Calculated properties

Task: estimate the r2SCAN+rVV10 result for 1T-PtTe2.
Answer: cell volume (Z = 1) 75.15 Å³

Q: What does PBE+D3(BJ) give for BiSbTe3 [R3m]?
A: The cell volume (hexagonal axes, 15 atoms) is 484.9 Å³.

Task: estimate the vdW-DF3-opt1 result for Sr2HfO4 [Pbam].
Answer: cell volume 204.8 Å³ and number of atoms in the cell 14

Task: estimate the DFT-PBE result for SrIn2SbP [P63mc].
Answer: cell volume 310.2 Å³ and number of formula units Z 2

Task: estimate the r2SCAN+U result for Ni2F5 [C2221].
Answer: cell volume 296.5 Å³, number of atoms in the cell 28 and volume per atom 10.59 Å³

Q: What does rev-vdW-DF2 give for Hf2ZrAl [P4/mmm]?
A: The cell volume is 80.72 Å³ and the number of atoms in the cell is 4.

Q: What does PET-OMAD-S (machine-learned potential) give for TaNb2P3 [C2]?
A: The cell volume (Z = 4) is 372.7 Å³ and the volume per atom is 15.53 Å³.

Task: estimate the DFT (LDA) result for ZnGeO2 [P4mm].
Answer: cell volume 55.62 Å³, number of atoms in the cell 4 and volume per atom 13.91 Å³

Task: estimate the PET-OMat-S (machine-learned potential) result for Co2Pt3Cu2 [R3m].
Answer: cell volume (hexagonal axes) 283.5 Å³ and number of atoms in the cell 21

Q: What does DFT-r2SCAN give for ScZr4Os5 [P4/m]?
A: The cell volume is 173.2 Å³ and the number of atoms in the cell is 10.

Q: What does DFT (LDA) give for Hf3NbC2N2 [P-6m2]?
A: The cell volume (Z = 1) is 90.90 Å³ and the volume per atom is 11.36 Å³.

Task: estimate the DFT-PBEsol result for AlC2N [Pmm2].
Answer: cell volume (4 atoms) 32.61 Å³

Task: estimate the GAM result for Mo [P6/mmm].
Answer: cell volume (3 atoms) 48.18 Å³

Q: What does vdW-DF2 give for Cr4Al5 [I4/mmm]?
A: The cell volume is 251.7 Å³ and the number of formula units Z is 2.

Task: estimate the DFT (LDA) result for NaGaS2 [P-6m2].
Answer: cell volume (Z = 2) 182.1 Å³

Q: What does DFT-PBEsol give for LaCu2Si2 [I4/mmm]?
A: The cell volume (10 atoms) is 166.0 Å³.

Q: What does rigid-ion Morse (force field) give for SrZrO3 [R3c]?
A: The cell volume (hexagonal axes) is 423.5 Å³ and the number of atoms in the cell is 30.

Q: What does DFT-PBEsol give for TiNbO4 [C2/m]?
A: The cell volume is 301.2 Å³ and the number of atoms in the cell is 24.

Task: estimate the DFT-PBEsol result for SrCaW2O8 [I-4].
Answer: cell volume 328.2 Å³, number of atoms in the cell 24 and volume per atom 13.68 Å³

Task: estimate the B3LYP result for tetragonal BiOBr [P4/nmm] (remark: it relaxed far from the starting structure).
Answer: cell volume 183.4 Å³ and number of atoms in the cell 6

Q: What does PET-OMat-S (machine-learned potential) give for Ta5NbC3N3 [Imm2]?
A: The cell volume (Z = 2) is 285.0 Å³ and the volume per atom is 11.88 Å³.

Task: estimate the DFT-PBEsol result for Hf3ZrC4 [Pm-3m].
Answer: cell volume 98.70 Å³ and number of formula units Z 1

Q: What does DFT-PBE give for TmSbTe [P4/nmm]?
A: The cell volume is 166.0 Å³ and the number of atoms in the cell is 6.

Task: estimate the DFT-HSE06 result for Rh2CuPb [Fm-3m].
Answer: cell volume (Z = 4) 243.7 Å³